Computed values

HSE gives RbZrCl$_{5}$ [C2/c] a calculated band gap of 4.17 eV.
r²SCAN+rVV10 predicts that TlCu$_{2}$AlTe$_{4}$ [I$\bar{4}$2m] has a states at Fermi level with spin-orbit coupling of 0.03 per eV per atom.
r²SCAN+rVV10 with HSE06 band edges predicts that N$_{S}$ in stibnite (antimony trisulfide) (site 4c at 0.38 0.25 0.56) has a transition level above valence band (+3/+2) of 0.38 eV.
the RPA on formation and cohesion (on r²SCAN's orbitals) predicts that TiW$_{7}$ [P4/mmm] has a cohesive energy by the RPA of 7.99 eV per atom.
r²SCAN predicts that SrY$_{2}$PdO$_{5}$ [P4/mbm] has a hole mass (in the ab plane) of 2.7 m_e and a hole mass (along c) of 2.5 m_e.
r²SCAN+rVV10 gives CsTl3Bi2 [C2/m] a bulk modulus of 25 GPa.
r²SCAN with spin–orbit coupling predicts that p-type carriers in CsCuS$_{4}$ [P2$_{1}$2$_{1}$2$_{1}$] (remark: The holes are so heavy that they may hop rather than move in bands, which the calculation assumes) has a Seebeck coefficient at 900 K (doping 1e+18 per cm³) of 828 μV/K, a Seebeck coefficient at 900 K (doping 1e+19 per cm³) of 629 μV/K, a Seebeck coefficient at 900 K (doping 1e+20 per cm³) of 431 μV/K and a Seebeck coefficient at 900 K (doping 1e+21 per cm³) of 230 μV/K.
r²SCAN gives the (101) facet of Zr$_{5}$Pd$_{5}$Cu$_{2}$Au$_{8}$ [P2/c] a surface energy of 1.55 J/m2.
r²SCAN predicts that PdPtCu$_{2}$ [P4/mmm] has a resistivity times mean free path along worst axis of 8.74 ×10⁻¹⁶ Ω m².
r²SCAN gives CaSc$_{4}$Se$_{5}$ [C2/m] an absorption of a small sphere in water (400 to 700 nm) of 26 μm²/μm³ and an absorption of a small sphere in water (700 to 1350 nm) of 14 μm²/μm³.
HSE predicts that orthorhombic langbeinite-type K$_{2}$Co$_{2}$(SO$_{4}$)$_{3}$ has a calculated band gap of 4.71 eV.
r²SCAN predicts that KLaSi(CN$_{2}$)$_{4}$ [P2$_{1}$2$_{1}$2] has a largest Pockels coefficient of 1.17 pm/V, a largest n3r of 6.23 pm/V and a largest n3r over the permittivity along the field of 0.95 pm/V.